| crystal | symmetry | functional | result |
|---|---|---|---|
| BaSrPBr | R3m | r²SCAN | total spin moment 0.00 μB per formula unit |
| cerium iridium platinum boride (CeIrPt₂B) | P4mm | r²SCAN | magnetic moment 0.00 μB per formula unit |
| platinum titanium nitride (PtTi₃N₂) | P6₃/mmc | r²SCAN | net moment 0.00 μB per formula unit |
| KAg₃Bi₃AuCr₁₆O₅₆ | I4 | r²SCAN | total spin moment 0.00 μB/formula unit |